{"compound": "Sr2Pt7AlP3", "space_group": "I-4m2", "method": "r2SCAN meta-GGA", "elastic constant (C11) [GPa]": 216, "elastic constant (C12) [GPa]": 119, "elastic constant (C13) [GPa]": 128, "elastic constant (C33) [GPa]": 235, "elastic constant (C44) [GPa]": 76.2, "elastic constant (C66) [GPa]": 24.4}
{"compound": "CaGa5Pd2", "space_group": "Immm", "method": "r2SCAN meta-GGA", "elastic constant (C44) [GPa]": 35.1, "elastic constant (C55) [GPa]": 30.0, "elastic constant (C66) [GPa]": 33.7}
{"compound": "nickel(II) niobate", "space_group": "P-1", "method": "r2SCAN+U", "elastic constant (C45) [GPa]": -1.7, "elastic constant (C46) [GPa]": 1.2, "elastic constant (C56) [GPa]": -1.8}
{"compound": "InMgS4Sc", "space_group": "Imma", "method": "r2SCAN meta-GGA", "elastic constant (C44) [GPa]": 41.0, "elastic constant (C55) [GPa]": 41.9, "elastic constant (C66) [GPa]": 18.6}
{"compound": "Mg3Ni2Y2", "space_group": "Cmmm", "method": "r2SCAN meta-GGA", "elastic constant (C44) [GPa]": 32.4, "elastic constant (C55) [GPa]": 41.8, "elastic constant (C66) [GPa]": 45.2}
{"compound": "Ba2MoO5", "space_group": "P1", "method": "r2SCAN meta-GGA", "elastic constant (C44) [GPa]": 23.8, "elastic constant (C55) [GPa]": 17.8, "elastic constant (C66) [GPa]": 36.5, "elastic constant (C14) [GPa]": 0.0, "elastic constant (C15) [GPa]": 0.6, "elastic constant (C16) [GPa]": -0.1}
{"compound": "GaLa3Sb", "space_group": "P21/m", "method": "r2SCAN+rVV10", "elastic constant (C11) [GPa]": 84.3, "elastic constant (C12) [GPa]": 33.7, "elastic constant (C13) [GPa]": 32.9, "elastic constant (C22) [GPa]": 93.9, "elastic constant (C23) [GPa]": 27.2, "elastic constant (C33) [GPa]": 79.3}
{"compound": "CSi2W2Y", "space_group": "P4/mmm", "method": "r2SCAN meta-GGA", "elastic constant (C11) [GPa]": 458, "elastic constant (C12) [GPa]": 82.8, "elastic constant (C13) [GPa]": 105, "elastic constant (C33) [GPa]": 313, "elastic constant (C44) [GPa]": 75.1, "elastic constant (C66) [GPa]": 77.9}
{"compound": "Al4Mn13O28Sb2Si2", "space_group": "C2/m", "method": "r2SCAN+U", "elastic constant (C46) [GPa]": -3.5}
{"compound": "IrNZr6", "space_group": "P-1", "method": "r2SCAN meta-GGA", "elastic constant (C11) [GPa]": 230, "elastic constant (C12) [GPa]": 70.8, "elastic constant (C13) [GPa]": 73.5, "elastic constant (C22) [GPa]": 238, "elastic constant (C23) [GPa]": 83.7, "elastic constant (C33) [GPa]": 231}
{"compound": "As4Se8Si", "space_group": "F-43m", "method": "r2SCAN+rVV10 and r2SCAN", "elastic constant (C11) [GPa]": 47.4, "elastic constant (C12) [GPa]": 37.8, "elastic constant (C44) [GPa]": 10.9}
{"compound": "AlB4V3", "space_group": "Pmmm", "method": "r2SCAN meta-GGA", "elastic constant (C44) [GPa]": 188, "elastic constant (C55) [GPa]": 182, "elastic constant (C66) [GPa]": 234}
{"compound": "Cr2IrMnN", "space_group": "Pmm2", "method": "r2SCAN meta-GGA", "elastic constant (C11) [GPa]": 311, "elastic constant (C12) [GPa]": 120, "elastic constant (C13) [GPa]": 77.3, "elastic constant (C22) [GPa]": 307, "elastic constant (C23) [GPa]": 100, "elastic constant (C33) [GPa]": 334}
{"compound": "B6Ni20Sc3", "space_group": "Fm-3m", "method": "r2SCAN meta-GGA", "elastic constant (C11) [GPa]": 352, "elastic constant (C12) [GPa]": 160, "elastic constant (C44) [GPa]": 92.1}
{"compound": "Ba2FeIr3O12", "space_group": "R-3m", "method": "r2SCAN meta-GGA", "elastic constant (C11) [GPa]": 208, "elastic constant (C12) [GPa]": 61.5, "elastic constant (C13) [GPa]": 78.7, "elastic constant (C33) [GPa]": 279, "elastic constant (C44) [GPa]": 67.7, "elastic constant (C14) [GPa]": -1.4}
{"compound": "Co5Ni3", "space_group": "Cmmm", "method": "r2SCAN meta-GGA", "elastic constant (C11) [GPa]": 251, "elastic constant (C12) [GPa]": 170, "elastic constant (C13) [GPa]": 233, "elastic constant (C22) [GPa]": 318, "elastic constant (C23) [GPa]": 170, "elastic constant (C33) [GPa]": 255}